According to r2SCAN+U, Rb2MnF6 (Fm-3m) has an E_above_hull of 0.0 meV atom⁻¹ and a ρ of 3.71 g/cm³. Measurements on it find a density of 3.7 g/cm³ (cubic, K2PtCl6 type, flotation).